Computed values

With r2SCAN, we obtain for ThSiSe [I4/mmm, No. 139] a formation enthalpy of -1.3 eV atom⁻¹.